First-principles data

TiNi₆Al₆ (space group Immm, orthorhombic)
functional: r²SCAN
elastic modulus c11: 305 GPa
elastic modulus c12: 72.3 GPa
elastic modulus c13: 100 GPa
elastic modulus c22: 352 GPa
elastic modulus c23: 73.2 GPa
elastic modulus c33: 305 GPa

Nb₃Co₂Cu (space group P4/mmm, tetragonal)
functional: BEEF-vdW
electronic density of states near the Fermi level (within about 0.2 eV): 1.059 states/eV per atom